r2SCAN meta-GGA run on Y3(BO3)S3 (P-1) finished: mean electron mass = 0.64 electron masses